Computed values

KYS2 (P-3m1), on the lattice of KBiS2 | DFT-r2SCAN | median energy of the optical transitions: 6.503 eV